According to r2SCAN+rVV10, AuNbSbTe4 in Cmc2_1 has a cell volume (Z = 4) of 806.7 Å³.
According to SevenNet-l3i5 (machine-learned potential), HfRh2Sc in Fm-3m has a unit-cell volume (16 atoms) of 276.2 Å³.
At the r2SCAN+rVV10 level, AgAlAs4Si2 in I-4 shows a conventional cell volume of 353.0 Å³ and a number of atoms in the cell of 16.
At the r2SCAN meta-GGA level, Al2Li in Fm-3m shows a unit-cell volume (Z = 4) of 210.7 Å³.
At the DFT (PBEsol) level, Al2MgZn4 in C2/m shows a volume of the conventional unit cell of 223.7 Å³, a number of atoms in the cell of 14 and a volume per atom of 15.98 Å³.
At the MEAM (force field) level, L12 Fe3Pd in Pm-3m shows a cell volume of 50.99 Å³, a number of atoms in the cell of 4 and a volume per atom of 12.75 Å³.
At the optB86b-vdW level, AlS3Si in P-1 shows a cell volume V (10 atoms) of 220.4 Å³.
At the DFT (PBEsol) level, P2Zn3 in Pn-3m shows a unit-cell volume (10 atoms) of 182.9 Å³.
At the DFT (PBEsol) level, Pd5Ti2Zr in P4/mmm shows a unit cell volume of 125.9 Å³, a number of atoms in the cell of 8 and a volume per atom of 15.74 Å³.
According to DFT (PBEsol), LaPd6Sb in P4/mmm has a unit-cell volume (8 atoms) of 135.1 Å³.
At the r2SCAN meta-GGA level, AgCsF6 in P4_2/mcm shows a unit cell volume of 318.4 Å³ and a number of formula units Z of 2.
According to r2SCAN+SOC, W4Rh in I4/m has a unit cell volume of 156.1 Å³, a number of atoms in the cell of 10 and a volume per atom of 15.61 Å³.